| Crystal | Space group | Theory | Hole mass along an axis tilted 10° from [111] [m0] | Hole mass along an axis tilted 7° from [1−11] [m0] | Hole mass along an axis tilted 15° from [10−1] [m0] |
|---|---|---|---|---|---|
| C40H28N2NiO6 | #2 | r2SCAN+rVV10 | 1.4 | 5.2 | 41 |